First-principles data

1. niobium carbide (NbC) [P-6m2, No. 187]: r²SCAN ρλ perpendicular to the c-axis 6.585 10⁻¹⁶ Ω m², product of resistivity and electron mean free path along the c direction 8.915 10⁻¹⁶ Ω m²
2. hexagonal molybdenum phosphide, under an applied pressure of 16 GPa: r²SCAN ρλ perpendicular to the c-axis 12.44 10⁻¹⁶ Ω m², product of resistivity and electron mean free path along the c direction 8.900 10⁻¹⁶ Ω m²
3. L10 titanium aluminide, under an applied pressure of 2 GPa: vdW-DF-cx ρλ perpendicular to the c-axis 7.997 10⁻¹⁶ Ω m², product of resistivity and electron mean free path along the c direction 10.22 10⁻¹⁶ Ω m²
4. TiNb2N3 [P-6m2]: r²SCAN ρλ perpendicular to the c-axis 14.98 10⁻¹⁶ Ω m², product of resistivity and electron mean free path along the c direction 115.2 10⁻¹⁶ Ω m², polycrystalline Poisson's ratio ν (Hill average) 0.236, polycrystalline P-wave velocity 8.872 km/s, aggregate shear-wave velocity VS 5.213 km/s, Debye temperature ΘD from the average sound velocity 786.1 K
5. AgCuAl [P3m1, No. 156], constrained to the PtCuAl lattice: GGA-PBEsol ρλ perpendicular to the c-axis 8.873 10⁻¹⁶ Ω m², product of resistivity and electron mean free path along the c direction 8.778 10⁻¹⁶ Ω m²
6. platinum dialuminide (PtAl2) [P-3m1, No. 164]: GGA-PBEsol ρλ perpendicular to the c-axis 11.77 10⁻¹⁶ Ω m², product of resistivity and electron mean free path along the c direction 9.060 10⁻¹⁶ Ω m²
7. WHfC2 [P-6m2]: GGA-PBEsol ρλ perpendicular to the c-axis 14.56 10⁻¹⁶ Ω m², product of resistivity and electron mean free path along the c direction 7.234 10⁻¹⁶ Ω m²
8. TiAgGa2 [P3m1, No. 156], constrained to the TiAgAl2 lattice: GGA-PBEsol ρλ perpendicular to the c-axis 9.963 10⁻¹⁶ Ω m², product of resistivity and electron mean free path along the c direction 16.19 10⁻¹⁶ Ω m²
9. W2Mo [P-3m1, No. 164]: GGA-PBEsol ρλ perpendicular to the c-axis 7.372 10⁻¹⁶ Ω m², product of resistivity and electron mean free path along the c direction 7.078 10⁻¹⁶ Ω m²
10. Ti2CuIn [I4/mmm, No. 139]: r²SCAN ρλ perpendicular to the c-axis 5.734 10⁻¹⁶ Ω m², product of resistivity and electron mean free path along the c direction 12.41 10⁻¹⁶ Ω m²
11. CsCl-type TiRu, (001) in-plane biaxial strain of +0.5%: GGA-PBEsol ρλ perpendicular to the c-axis 14.69 10⁻¹⁶ Ω m², product of resistivity and electron mean free path along the c direction 14.89 10⁻¹⁶ Ω m², E_strain 1.076 meV/atom, avg. in-plane stress (+ = tension) 2.391 GPa
12. hcp zinc [P63/mmc, No. 194], under an applied pressure of 10 GPa: r²SCAN ρλ perpendicular to the c-axis 12.28 10⁻¹⁶ Ω m², product of resistivity and electron mean free path along the c direction 7.715 10⁻¹⁶ Ω m²